First-principles data

We ran GFN1-xTB (tight binding) on Ti3O (space group R-3c, rhombohedral) and found that its softest optical mode frequency at q = 0 (negative if unstable) is 114.4 1/cm. When GeTiO4 (space group Cmmm, orthorhombic) is calculated with PET-OMAD-S+D3(BJ) (machine-learned potential), the softest optical mode frequency at q = 0 (negative if unstable) is 97.27 1/cm, the lattice thermal conductivity (κxx + κyy + κzz)/3 at 300 K is 23.11 W m-1 K-1 and the isotropic average of the lattice thermal conductivity tensor at 300 K in the absence of isotopic disorder is 23.59 W m-1 K-1. We ran GGA-PBEsol on LaAuS2 (space group P2_1/m, monoclinic) (under uniaxial strain of +3.6% in the [100] direction) and found that its softest optical mode frequency at q = 0 (negative if unstable) is 12.17 1/cm, its average high-frequency dielectric constant is 6.324 and its polarization-averaged long-wavelength refractive index is 2.515. When Zr2Co2Ag (space group Immm) (+0.75% biaxial strain in the (001) plane) is calculated with PET-OMat-S (machine-learned potential), the softest optical mode frequency at q = 0 (negative if unstable) is 105.7 1/cm. We ran GGA-PBEsol on lithium hexafluorostannate (Li2SnF6) (space group P-31m, trigonal) and found that its softest optical mode frequency at q = 0 (negative if unstable) is 166.0 1/cm, its average high-frequency dielectric constant is 2.289, its polarization-averaged long-wavelength refractive index is 1.513 and its optical birefringence (extraordinary minus ordinary) is 0.004. When dialuminum triselenide (Al2Se3) (space group Cc, monoclinic) is calculated with r²SCAN, the softest optical mode frequency at q = 0 (negative if unstable) is 56.32 1/cm, the average high-frequency dielectric constant is 5.348 and the polarization-averaged long-wavelength refractive index is 2.312. We ran GGA-PBEsol on PbAl2S4 (space group I422, tetragonal) and found that its softest optical mode frequency at q = 0 (negative if unstable) is 14.90 1/cm. We ran N12 on Rb3OI (space group Pm-3m, cubic) and found that its softest optical mode frequency at q = 0 (negative if unstable) is 32.80 1/cm and its optical birefringence (extraordinary minus ordinary) is 0.000. When half-Heusler TiIrSb (space group F-43m) is calculated with PET-OMAD-S (machine-learned potential), the softest optical mode frequency at q = 0 (negative if unstable) is 181.1 1/cm. When MoZn8 (space group I4/mmm) (on the lattice of MoPd8) is calculated with GGA-PBEsol, the softest optical mode frequency at q = 0 (negative if unstable) is 72.60 1/cm. We ran MACE-MPA-0 (machine-learned potential) on Mg2AlNbO6 (space group R3, rhombohedral) and found that its softest optical mode frequency at q = 0 (negative if unstable) is 202.5 1/cm. We ran GGA-PBEsol on Mg3Zn2Se5 (space group I-4m2) (remark: doubtful: two programs disagree under PBEsol) and found that its softest optical mode frequency at q = 0 (negative if unstable) is 46.05 1/cm. We ran HSE06 on iron disilicide (FeSi2) (space group P4/mmm, tetragonal) ((001) plane strained biaxially by -2.4%, remaining dimensions unchanged) and found that its softest optical mode frequency at q = 0 (negative if unstable) is 246.0 1/cm. We ran PBE0 on MgCuF4 (space group P21/c) and found that its softest optical mode frequency at q = 0 (negative if unstable) is 88.70 1/cm. When WC-type ruthenium monoboride (biaxial ε∥ = -1%, (10-10) plane) is calculated with SG4, the softest optical mode frequency at q = 0 (negative if unstable) is 575.3 1/cm. We ran PET-OMat-S (machine-learned potential) on Ag2PS4 (space group I-42m, tetragonal) and found that its softest optical mode frequency at q = 0 (negative if unstable) is 15.73 1/cm. When NiTi martensite (under uniaxial strain of -2% in the [100] direction) is calculated with HSE06, the softest optical mode frequency at q = 0 (negative if unstable) is 164.7 1/cm. We ran PET-OMAD-S (machine-learned potential) on ZnTlAlSe3Te (space group P1) and found that its softest optical mode frequency at q = 0 (negative if unstable) is 56.59 1/cm. When indium(II) selenide (InSe) (space group C2/m, monoclinic) (under uniaxial strain of -1.5% in the [001] direction) is calculated with vdW-DF2, the softest optical mode frequency at q = 0 (negative if unstable) is 51.21 1/cm. We ran GGA-PBEsol on Li2O (space group P42/mnm) (+2% biaxial strain in the (001) plane) and found that its softest optical mode frequency at q = 0 (negative if unstable) is 157.9 1/cm, its lattice contribution to the thermal conductivity normal to the c axis at 300 K is 14.71 W m-1 K-1 and its c-axis lattice thermal conductivity at 300 K is 26.77 W m-1 K-1. We ran GGA-PBEsol on Li3Tl2Br5 (space group C2/m, monoclinic) (biaxial ε∥ = -0.5%, (001) plane) and found that its softest optical mode frequency at q = 0 (negative if unstable) is 30.31 1/cm, its average high-frequency dielectric constant is 4.177 and its polarization-averaged long-wavelength refractive index is 2.044. When Co4N (space group Pm-3m) (+1.6% biaxial strain in the (001) plane) is calculated with SevenNet-l3i5 (machine-learned potential), the softest optical mode frequency at q = 0 (negative if unstable) is 84.06 1/cm. We ran r²SCAN on CsAgBr2 (space group R-3m, rhombohedral) and found that its softest optical mode frequency at q = 0 (negative if unstable) is 45.91 1/cm, its average high-frequency dielectric constant is 3.456, its polarization-averaged long-wavelength refractive index is 1.859 and its optical birefringence (extraordinary minus ordinary) is -0.055. We ran r²SCAN on Li2InGaSe4 (space group I-4) (at 4.5 GPa) and found that its softest optical mode frequency at q = 0 (negative if unstable) is 61.21 1/cm, its average high-frequency dielectric constant is 5.495, its polarization-averaged long-wavelength refractive index is 2.344 and its optical birefringence (extraordinary minus ordinary) is 0.058. We ran GGA-PBEsol on CsNaWCl6 (space group P312, trigonal) and found that its softest optical mode frequency at q = 0 (negative if unstable) is 12.09 1/cm. When Zr2Sn2PtS10 (space group P-3m1, trigonal) (at 0.5 GPa) is calculated with HSE06+D3(BJ), the softest optical mode frequency at q = 0 (negative if unstable) is 20.70 1/cm. When zinc-blende magnesium telluride ((001) plane strained biaxially by +2.4%, remaining dimensions unchanged) is calculated with GGA-PBEsol, the softest optical mode frequency at q = 0 (negative if unstable) is 221.2 1/cm, the average high-frequency dielectric constant is 5.645, the polarization-averaged long-wavelength refractive index is 2.376 and the optical birefringence (extraordinary minus ordinary) is -0.009. When HfFeGa5 (space group P4/mmm, tetragonal) is calculated with r²SCAN (remark: doubtful), the softest optical mode frequency at q = 0 (negative if unstable) is 99.17 1/cm. When Ca2ZnGa (space group Fm-3m, cubic) is calculated with WC, the softest optical mode frequency at q = 0 (negative if unstable) is 81.85 1/cm. We ran N12 on ordered Cd0.75Hg0.25S0.5Te0.5 (space group P3m1, trigonal) (uniaxial [0001] strain of +2%, laterally clamped) and found that its softest optical mode frequency at q = 0 (negative if unstable) is 22.04 1/cm. We ran Stillinger-Weber (force field) on Cd4HgS3Se2 (space group Imm2) and found that its softest optical mode frequency at q = 0 (negative if unstable) is 60.49 1/cm. We ran r²SCAN on K2TeBr4I2 (space group I4/m, tetragonal) (biaxial ε∥ = +1.5%, (001) plane) and found that its softest optical mode frequency at q = 0 (negative if unstable) is 16.77 1/cm, its average high-frequency dielectric constant is 4.021, its polarization-averaged long-wavelength refractive index is 2.005 and its optical birefringence (extraordinary minus ordinary) is 0.178.